Nb2VGeSi5 in I4mm, no. 107 by DFT-r2SCAN => volume of the unit cell 258.2 Å³, number of formula units Z 2
NiFe2As in I4/mmm, no. 139 by DFT-r2SCAN => unit cell volume (8 atoms) 97.33 Å³, volume per atom 12.17 Å³
V2RbO5 in Pmmn, no. 59 by MACE-MPA-0 (machine-learned potential) => cell volume 271.4 Å³, number of atoms in the cell 16
AgBaTeF in P4/nmm, no. 129 by DFT (LDA) => unit cell volume 183.1 Å³, number of atoms in the cell 8
Al8Cu2NiTi in P422, no. 89 by DFT-PBEsol => unit cell volume 181.1 Å³, number of atoms in the cell 12
Al7GaSr2 in P-4m2, no. 115 by DFT-r2SCAN => volume of the conventional unit cell (10 atoms) 220.9 Å³, volume per atom 22.09 Å³
TiHf2O6 in Pbcn, no. 60 by DFT-HSE06 => cell volume 411.1 Å³, number of atoms in the cell 36
δ-tungsten mononitride in P-6m2, no. 187 by DFT-r2SCAN => unit-cell volume 20.37 Å³, number of formula units Z 1, volume per atom 10.18 Å³
La5IrAg2 in Pbam by DFT-r2SCAN => unit cell volume 484.3 Å³, number of atoms in the cell 16
Ga2PdLi in Fm-3m, no. 225 by DFT-r2SCAN => unit cell volume 228.1 Å³, number of formula units Z 4
L12 Ir3Ta by DFT-r2SCAN => unit cell volume 59.55 Å³, number of atoms in the cell 4, volume per atom 14.89 Å³
nickel disilicide in Pnnm, no. 58 by DFT-HSE06 => unit cell volume (6 atoms) 79.88 Å³, volume per atom 13.31 Å³
Mg3CdSeTe2S in Pmm2, no. 25 by DFT (LDA) => volume of the conventional unit cell 227.5 Å³, number of formula units Z 1, volume per atom 28.44 Å³
SnSr3I8 in P3m1, no. 156 by optB88-vdW => cell volume V 528.0 Å³, number of formula units Z 1
AlCu3GeS5 in P1, no. 1 by DFT-r2SCAN => unit cell volume (Z = 1) 183.0 Å³
Cd2Zn4SeS5 in P1 by DFT-PBEsol => unit-cell volume (12 atoms) 256.7 Å³